DFT results

Formula	Symmetry	Functional	Remark	Net moment [μB/formula unit]
Li2ZnSiO4	Pmn21	r²SCAN	-	0.00
TiB2O5	C2	r2SCAN+rVV10	-	0.00
Pd3Tl2TeS	R3m	r²SCAN	-	0.00
Ca5La2Ti8O24	Pm	PBE0	-	0.00
MnPd5	P-62m	vdW-DF2	not the ground state	5.16
Ti2H	Pn-3m	r²SCAN	-	0.00
Fe6Cr2MoMn3	Immm	GGA-PBEsol	another spin order may be lower	14.54
VHf2Se2S4	C2/m	HSE	another spin order may be lower	1.00
Sc4AuC2As	P-6m2	r²SCAN	-	0.28
antifluorite K2ReCl6	Fm-3m	RPBE	not the ground state	3.00
PdPt2In6	P-3m1	r²SCAN	-	0.00
TlAuPuSe3	Cmcm	r2SCAN+rVV10	-	4.00
Sr(N3)2	Fddd	PBE0	-	0.00
Ba2Fe2O5	P4/mmm	SCAN	not the ground state	9.44
LaCdGaTiO6	Pc	r2SCANh	-	0.00
AlN	F-43m	r2SCAN+rVV10	-	0.00